Formula & Space group & Functional & Remark & Result \\
\hline
ReAlGe & No. 129 & r²SCAN & - & net magnetic moment 0.00 μB/formula unit \\
HoFeC2 & Amm2 & r²SCAN & 4f moments left out & magnetic moment per formula unit 0.00 μB \\
CaMnWO6 & P312 & WC & another spin order may be lower & total magnetic moment 3.00 μB per formula unit \\
EuHCl & No. 129 & HSEsol & - & total magnetic moment 7.00 μB per formula unit \\
Bi$_{17}$In$_6$AsO$_{36}$ & No. 1 & r2SCANh & - & magnetic moment per formula unit 0.00 μB \\
Cr4MnO10 & C2/m & r²SCAN & another spin order may be lower & net magnetic moment 10.99 μB per formula unit \\
Y$_3$Mg$_2$Os & No. 123 & r²SCAN & - & total magnetic moment per formula unit 0.00 μB \\
Ag$_5$Al$_3$ & No. 38 & r²SCAN & - & total magnetic moment per formula unit 0.00 μB \\